Calculated properties

crystal, symmetry, system, functional, remark, result
Fe₂O₅, "C2/m, monoclinic", -, PBEsol, not the ground state, lowest ω_opt(Γ) (< 0 if imaginary) 177.7 cm⁻¹
Hf₃Hg₂N₅PbSc₃, "P3m1, trigonal", -, PBEsol, -, heat of formation -1.5 eV/atom
Pt3Al, I4/mcm, "Pb substituting for Pt (site 1 of 2), 1 in 24", r2SCAN, -, lattice parameter along the a axis 5.543 Å; c-axis lattice parameter 7.836 Å; average distance from the dopant site to its 12 nearest neighbors 2.855 Å; change in average atomic volume 2.002 %
BaO₃Pt, "P6₃mc, hexagonal", -, r2SCAN shifted to the HSE06 gap, -, direct absorption edge (α = 1 μm⁻¹) 4.12 eV; calculated absorption onset relative to the band gap 0.39 eV; direct absorption edge (α = 10 μm⁻¹) 4.52 eV; α at 589 nm (direct transitions only) 0.00 per μm; limiting efficiency of a 0.5-micrometre-thick solar cell based on the direct absorption spectrum 0.0 %
Sc3Sb2Te, Immm, -, PBEsol+SOC, -, ρa(300 K) 21 μΩ-cm; electrical resistivity along the b axis at 300 K 20 μΩ-cm; c-axis resistivity at 300 K 21 μΩ-cm
InIr₂Sr₂, "Immm, orthorhombic", -, r2SCAN, -, λ at the reflectance dip 430 nm; minimum reflectance of the dip 39 %
Ca2YS3, P-3m1, -3% uniaxial strain along [0001], PBEsol, -, lowest ω_opt(Γ) (< 0 if imaginary) 126.6 cm⁻¹
CaO₉P₃Tl, "P-6c2, hexagonal", -, r2SCAN, -, E_hull 0.0 meV per atom; cohesive energy per atom 5.31 eV/atom; mass per unit volume 3.69 g cm⁻³; E_form (SOC) -2.449 eV/atom
PScZr, "P4/nmm, tetragonal", -, HSEsol+SOC, -, electronic density of states near the Fermi level (within about 0.2 eV) 0.694 states/eV per atom
LaNiSb, "P-6m2, hexagonal", -, r2SCAN, -, λ at the reflectance dip 440 nm; minimum reflectance of the dip 34 %
C₁₆H₁₂N₂O₂, "P-1, triclinic", -, r2SCAN, -, r2SCAN gap without SOC 2.83 eV
N₂ScZr, "P4/mmm, tetragonal", -, PBEsol, -, electronic density of states near the Fermi level (within about 0.2 eV) 0.219 states/eV per atom; mean Fermi speed 8.835 10⁵ m/s
Cd₂PoSe, "P-4m2, tetragonal", -, r2SCAN+rVV10 shifted to the HSE06 gap, -, long-wavelength refractive index 2.97; ε∞ 8.81; real refractive index (589 nm) 2.97; optical anisotropy Δn in the long-wavelength limit 0.096; Δn(589 nm) 0.003; direct absorption edge (α = 1 μm⁻¹) 0.57 eV
beta-Mg₂O₇P₂, "C2/m, monoclinic", lithium substituting for magnesium, DD-RSH-CAM, further charges may be stable, (0/−1) level relative to the valence band maximum 2.75 eV; (0/−1) level's depth below the conduction band minimum 7.36 eV
InPtSc, "P-62m, hexagonal", -, r2SCAN, -, tensile modulus 98.9 GPa; Poisson ratio 0.36; mass per unit volume 10.1 g cm⁻³; bulk modulus 114 GPa; AU 1.0; B/G 3.31
CMgPaSb, "P4/nmm, tetragonal", -, r2SCAN, -, volume 21 Å3/atom